Computed values

With PBEsol+DMFT, we obtain for Ni5Ge (Cmmm) a Sommerfeld coefficient γ of 31.818 mJ/(mol K²).
Calculations on monoclinic GaZn11Mn (Cm, No. 8) with PBEsol+DMFT yield a Sommerfeld coefficient γ of 38.55 mJ/(mol K²).
With PBEsol+DMFT, we obtain for monoclinic ReMo2S3Se3 (Cm, No. 8) a Sommerfeld coefficient γ of 9.918 mJ/(mol K²).
Calculations on tetragonal Ti2LaSi2C (P4/mmm, No. 123) with PBEsol+DMFT yield a Sommerfeld coefficient γ of 8.100 mJ/(mol K²).
Calculations on cubic GaPdLi2 (F-43m, No. 216) with PBEsol+DMFT yield a Sommerfeld coefficient γ of 3.292 mJ/(mol K²).
Calculations on orthorhombic Ni2PdFeB2 (Fmm2, No. 42) with PBEsol+DMFT yield a Sommerfeld coefficient γ of 22.368 mJ/(mol K²).
With PBEsol+DMFT, we obtain for rhombohedral MoWTaP3 (R3, No. 146) a Sommerfeld coefficient γ of 7.242 mJ/(mol K²).
Calculations on a (010) film of V2FePt3 (about 11 Å thick ({110} on the underlying tetragonal axes)) with PBEsol+DMFT (remark: not the ground state) yield a Sommerfeld coefficient γ of 40.320 mJ/(mol K²).